DFT results

[PBEsol] SrHfSb2O8 (#164): density = 5.270 g/cm3, avg. NN distance r_NN = 1.957 Å, lattice constant a = 5.785 Å, lattice parameter c = 6.932 Å, ⟨d⟩ from the Sb site to its 4 NNs = 1.883 Å
[HSE06] Na2ZnNb4O8 (R-3m): calculated lowest direct bandgap = 2.28 eV, density = 5.96 g/cm3, energy relative to competing phases = 71 meV/atom